[r²SCAN] Na2AgAlP2 (Ibam): mean net atomic charge of Na from Bader analysis = 0.83 e, mean net atomic charge of Ag from Bader analysis = -0.02 e, mean net atomic charge of Al from Bader analysis = 2.15 e, mean net atomic charge of P from Bader analysis = -1.90 e
[r²SCAN] Y3Sc5 (Pmm2): mean net atomic charge of Y from Bader analysis = 0.23 e, mean net atomic charge of Sc from Bader analysis = -0.08 e
[r²SCAN] Lu5Re2O12 (C2/m): mean net atomic charge of Lu from Bader analysis = 2.22 e, mean net atomic charge of Re from Bader analysis = 2.29 e, mean net atomic charge of O from Bader analysis = -1.31 e
[r²SCAN] Hf4Ni4Si7 (I4/mmm): mean net atomic charge of Hf from Bader analysis = 1.42 e, mean net atomic charge of Ni from Bader analysis = -0.59 e, mean net atomic charge of Si from Bader analysis = -0.47 e
[r²SCAN] Cd2ZnTeO6 (R3): mean net atomic charge of Cd from Bader analysis = 1.35 e, mean net atomic charge of Zn from Bader analysis = 1.43 e, mean net atomic charge of Te from Bader analysis = 3.39 e, mean net atomic charge of O from Bader analysis = -1.25 e
[r²SCAN] Ta5Ga2Sn (I4/mcm): mean net atomic charge of Ta from Bader analysis = 0.63 e, mean net atomic charge of Ga from Bader analysis = -1.01 e, mean net atomic charge of Sn from Bader analysis = -1.12 e
[r²SCAN] Ge64O (P-43m): mean net atomic charge of Ge from Bader analysis = 0.02 e, mean net atomic charge of O from Bader analysis = -1.23 e
[r2SCAN+rVV10] C4H10N4O2 (C2/c): mean net atomic charge of C from Bader analysis = 0.31 e, mean net atomic charge of H from Bader analysis = 0.08 e, mean net atomic charge of O from Bader analysis = -0.58 e, mean net atomic charge of N from Bader analysis = -0.23 e
[r²SCAN] Ag2TaV2Se6 (C2/m): mean net atomic charge of Ag from Bader analysis = 0.46 e, mean net atomic charge of Ta from Bader analysis = 1.94 e, mean net atomic charge of V from Bader analysis = 1.33 e, mean net atomic charge of Se from Bader analysis = -0.92 e
[r2SCAN+rVV10] C5H15Cl2NPW (P-1): mean net atomic charge of N from Bader analysis = -1.18 e, mean net atomic charge of H from Bader analysis = 0.07 e, mean net atomic charge of W from Bader analysis = 1.41 e, mean net atomic charge of C from Bader analysis = -0.35 e, mean net atomic charge of P from Bader analysis = 1.77 e, mean net atomic charge of Cl from Bader analysis = -0.67 e
[r2SCAN+U] SrLaFeO4 (I4mm): mean net atomic charge of Sr from Bader analysis = 1.58 e, mean net atomic charge of La from Bader analysis = 2.11 e, mean net atomic charge of Fe from Bader analysis = 1.87 e, mean net atomic charge of O from Bader analysis = -1.39 e
[r²SCAN] MnPd4Au (Cmmm): mean net atomic charge of Mn from Bader analysis = 1.03 e, mean net atomic charge of Pd from Bader analysis = -0.15 e, mean net atomic charge of Au from Bader analysis = -0.45 e
[r2SCAN+rVV10] CsCuHfSe2S (Cmcm): mean net atomic charge of Cs from Bader analysis = 0.80 e, mean net atomic charge of Cu from Bader analysis = 0.40 e, mean net atomic charge of Hf from Bader analysis = 2.13 e, mean net atomic charge of Se from Bader analysis = -1.09 e, mean net atomic charge of S from Bader analysis = -1.15 e
[r²SCAN] Ca4La2As3O2 (I4/mmm): mean net atomic charge of Ca from Bader analysis = 1.43 e, mean net atomic charge of La from Bader analysis = 1.62 e, mean net atomic charge of As from Bader analysis = -2.01 e, mean net atomic charge of O from Bader analysis = -1.48 e
[r²SCAN] PbYCuO3 (Cmcm): mean net atomic charge of Pb from Bader analysis = 1.27 e, mean net atomic charge of Y from Bader analysis = 2.22 e, mean net atomic charge of Cu from Bader analysis = 0.51 e, mean net atomic charge of O from Bader analysis = -1.33 e
[r²SCAN] MgZr4Rh5 (P4/mmm): mean net atomic charge of Mg from Bader analysis = 1.57 e, mean net atomic charge of Zr from Bader analysis = 1.60 e, mean net atomic charge of Rh from Bader analysis = -1.59 e